Within r²SCAN+rVV10, AgP<sub>10</sub> in #2 is found to have an electrons per atom (filled shells, Ag 4d) of 9.8, a band centre from the valence band top (filled shells, Ag 4d) of -4.60 eV, an electrons per atom (filled shells, P 3p) of 3.4 and a band centre from the valence band top (filled shells, P 3p) of -4.39 eV.